Simulation summary

- TeSe2 (P21): r²SCAN and r²SCAN+rVV10 (remark: signs depend on the cell's orientation) ions' part of the Pockels coefficient (r22) 19.6 pm/V, ions' part of the Pockels coefficient (r32) -0.29 pm/V, ions' part of the Pockels coefficient (r12) 4.15 pm/V, ions' part of the Pockels coefficient (r52) 4.25 pm/V, ions' part of the Pockels coefficient (r61) 2.30 pm/V, ions' part of the Pockels coefficient (r41) 1.65 pm/V
- MgIn12Bi7 (R-3): r²SCAN+rVV10 resistivity times mean free path along worst axis 30.8 ×10⁻¹⁶ Ω m²
- alpha-Nb2C (Pnma): DFT (r2SCAN) unscreened plasma energy of free electrons 2.29 eV, least unscreened plasma energy over polarisations 2.12 eV, lowest plasmon 20.95 eV, sunlight absorbed by an opaque piece 44 %, daylight through a 10 nm film 20 %, width of hyperbolic range 0.00 eV
- CaYCuAu (Amm2): DFT (r2SCAN) states at the Fermi level per eV per atom of its element (Ca 3d) 0.44, states at the Fermi level per eV per atom of its element (Y 4d) 1.15, states at the Fermi level per eV per atom of its element (Cu 3d) 0.058, states at the Fermi level per eV per atom of its element (Au 5d) 0.043
- Hf2CrZn (P4/mmm): DFT (r2SCAN) quadrupole coupling size (Cr) 4.69 MHz, highest NQR line (Cr) 2.34 MHz, field gradient Vzz (Zn) 0.37 ×10²¹ V/m², field gradient's asymmetry (Zn) 0.00, quadrupole coupling size (Zn) 1.08 MHz, highest NQR line (Zn) 0.324 MHz
- Ti4AlN3 (P63/mmc), (10-10) plane strained biaxially by +3%, remaining dimensions unchanged: DFT (r2SCAN) mean distance to the nearest neighbour 2.203 Å, shortest distance from N to its first shell of neighbours 2.076 Å, longest distance from N to its first shell of neighbours 2.176 Å
- w-BN (P63mc): DFT (r2SCAN) largest Pockels coefficient 0.39 pm/V, largest n3r 3.81 pm/V, largest n3r over the permittivity along the field 0.53 pm/V
- MgGa2Br8 (C2/c): r²SCAN+rVV10 quadrupole coupling size (Ga) 16.9 MHz, highest NQR line (Ga) 8.64 MHz